DFT results

| compound | space group | theory | band centre from the valence band top (filled shells, Se 4p) [eV] | electrons per atom (filled shells, Cl 3p) | band centre from the valence band top (filled shells, Cl 3p) [eV] |
|---|---|---|---|---|---|
| Cl6Hg3NpSe2 | C2/m, monoclinic | r²SCAN+U | -2.03 | 5.4 | -1.91 |